Computed values

formula  symmetry  case  theory  result
manganese gallium tin silicide Mn₆GaSn₂Si₃  Cmmm  -  DFT (PBEsol)  volume 12.9 Å3/atom
lithium aluminum chromium oxide Li₄AlCr₃O₈  P1̄  -  r²SCAN+U  NN Al–O separation 1.92 Å; NN Cr–O separation 1.99 Å; NN Li–O separation 2.09 Å
Y-Mg-Rh compound Y₂Mg₃Rh₂  C2/m  -  r2SCAN meta-GGA  mean Y Bader volume 17.2 Å^3; mean Mg Bader volume 11.5 Å^3; mean Rh Bader volume 40.6 Å^3
calcium tin oxide CaSn₂O₅  P1̄  (010)-oriented surface, O termination above O and Ca  r2SCAN meta-GGA  surface energy 1.34 J/m^2